Task: estimate the r2SCAN result for Cs2NaAl3F12 (R-3m).
Answer: unit cell volume (hexagonal axes, Z = 3) 779.2 Å³

Q: What does PBEsol give for Zr3NbMg2C2 (P3m1)?
A: The unit-cell volume (Z = 1) is 142.8 Å³ and the volume per atom is 17.85 Å³.

Task: estimate the PBEsol result for Ta3Zr2Fe2 (C2/m).
Answer: unit-cell volume (14 atoms) 237.9 Å³

Q: What does PET-MAD-S 1.6+D3(BJ) (machine-learned potential) give for rock-salt RaSe (Fm-3m)?
A: The conventional cell volume (Z = 4) is 319.8 Å³.

Q: What does MACE-MPA-0 (machine-learned potential) give for Cr4CN3 (Pm-3m) (remark: not the ground state)?
A: The cell volume (Z = 1) is 65.63 Å³ and the volume per atom is 8.204 Å³.

Task: estimate the PBE0 result for IrO2 (P42/mnm).
Answer: cell volume 62.70 Å³ and number of formula units Z 2

Q: What does PBE give for ordered SnSe0.25Te0.75 (P4/mmm)?
A: The unit-cell volume is 252.3 Å³ and the number of atoms in the cell is 8.

Task: estimate the PBEsol result for Mg4In4Ga (Cm).
Answer: cell volume 398.4 Å³ and number of formula units Z 2

Q: What does MACE-MPA-0 (machine-learned potential) give for Sc2AlSi2 (Immm)?
A: The conventional cell volume (Z = 2) is 175.4 Å³.

Q: What does r2SCAN+rVV10 give for Pb2ScNbO6 (Cm)?
A: The volume of the conventional unit cell (Z = 2) is 274.6 Å³.

Task: estimate the r2SCAN result for Co5Ge (C2/m).
Answer: unit-cell volume 267.6 Å³ and number of atoms in the cell 24

Task: estimate the PET-OMat-S (machine-learned potential) result for ScMn2Al5 (I4/mmm).
Answer: unit cell volume (Z = 2) 244.5 Å³

Q: What does PBEsol give for Ni6SiAs (P4/mmm)?
A: The cell volume V (8 atoms) is 85.72 Å³.

Task: estimate the PBEsol result for La2TlTe (Cmcm).
Answer: unit cell volume (16 atoms) 517.8 Å³ and volume per atom 32.36 Å³

Q: What does SevenNet-0 (machine-learned potential) give for MgMnGe (P4/nmm)?
A: The cell volume V is 97.37 Å³ and the number of atoms in the cell is 6.

Task: estimate the r2SCAN result for CuInF6 (Pnn2).
Answer: unit cell volume 208.2 Å³ and number of formula units Z 2

Task: estimate the MACE-MPA-0 (machine-learned potential) result for Co (Fm-3m).
Answer: cell volume 43.64 Å³ and number of atoms in the cell 4

Q: What does r2SCAN+rVV10 give for Na2Si4O9 (P-1)?
A: The cell volume (30 atoms) is 405.3 Å³.

Q: What does PET-OMat-S (machine-learned potential) give for ZrWSe8 (P422)?
A: The conventional cell volume is 230.5 Å³ and the number of formula units Z is 1.

Task: estimate the r2SCAN+rVV10 result for Bi2GeO5 (Cmc21).
Answer: unit cell volume 458.9 Å³ and number of formula units Z 4

Q: What does AM05 give for LiAlO2 (I-42d)?
A: The conventional cell volume is 163.6 Å³, the number of atoms in the cell is 16 and the volume per atom is 10.23 Å³.

Task: estimate the revPBE result for BaTaO3 (Pm-3m).
Answer: unit cell volume 71.05 Å³, number of formula units Z 1 and volume per atom 14.21 Å³

Q: What does GFN1-xTB (tight binding) give for SiC (Iba2)?
A: The cell volume V (16 atoms) is 173.5 Å³.

Task: estimate the PBEsol result for CaLu2O4 (Cmcm).
Answer: unit cell volume (28 atoms) 369.8 Å³ and volume per atom 13.21 Å³